{"formula": "Ta₂W₂Ti", "sg": "No. 12", "xc": "r2SCAN+SOC", "unit-cell volume [Å³]": 168.0, "number of atoms in the cell": 10, "volume per atom [Å³]": 16.80}
{"formula": "Zr₄SiN₅", "sg": "No. 166", "xc": "DFT (PBEsol)", "unit-cell volume (hexagonal axes, Z = 3) [Å³]": 330.6}
{"formula": "ZrTi3O8", "sg": "I-42m", "xc": "DFT (PBE)", "unit-cell volume [Å³]": 253.1, "number of formula units Z": 2}
{"formula": "AlB₂P₃", "sg": "No. 119", "xc": "MACE-MPA-0 (machine-learned potential)", "unit-cell volume [Å³]": 169.6, "number of formula units Z": 2}
{"formula": "Rb₂Li₂ThO₄", "sg": "No. 12", "xc": "rMS-RPBEl", "unit-cell volume [Å³]": 306.8, "number of atoms in the cell": 18}
{"formula": "LiAlTe₂", "sg": "No. 33", "xc": "hybrid DFT (HSE06)", "unit-cell volume [Å³]": 481.4, "number of formula units Z": 4}
{"formula": "Zr₅SnSb₃", "sg": "No. 193", "xc": "DFT (r2SCAN)", "unit-cell volume [Å³]": 398.2, "number of atoms in the cell": 18}
{"formula": "Cs₂CaSnBr₆", "sg": "No. 123", "xc": "PET-OMAD-S (machine-learned potential)", "unit-cell volume (10 atoms) [Å³]": 372.0, "volume per atom [Å³]": 37.20}
{"formula": "GaBPSb", "sg": "No. 156", "xc": "DFT (r2SCAN)", "unit-cell volume (Z = 1) [Å³]": 76.91}
{"formula": "CoNi₄Cu₂", "sg": "No. 12", "xc": "EAM (force field)", "unit-cell volume [Å³]": 156.5, "number of formula units Z": 2, "volume per atom [Å³]": 11.18}
{"formula": "Mn₂F₅", "sg": "No. 2", "xc": "r2SCAN+U", "unit-cell volume [Å³]": 186.6, "number of atoms in the cell": 14}
{"formula": "YScZnIn", "sg": "No. 131", "xc": "hybrid DFT (HSE06)", "unit-cell volume (Z = 2) [Å³]": 182.9, "volume per atom [Å³]": 22.86}
{"formula": "thortveitite-type Sc₂Ge₂O₇", "sg": "No. 12", "xc": "optB88-vdW", "unit-cell volume [Å³]": 280.2, "number of atoms in the cell": 22}
{"formula": "Rb₃La₂NdTe₆", "sg": "No. 12", "xc": "r2SCAN+rVV10", "unit-cell volume [Å³]": 957.8, "number of formula units Z": 2, "volume per atom [Å³]": 39.91}
{"formula": "Sc3SnO", "sg": "Pm-3m", "xc": "MACE-MPA-0 (machine-learned potential)", "unit-cell volume [Å³]": 90.95, "number of atoms in the cell": 5}
{"formula": "NaCl-type HfB", "xc": "vdW-DF-cx", "unit-cell volume (Z = 4) [Å³]": 111.3}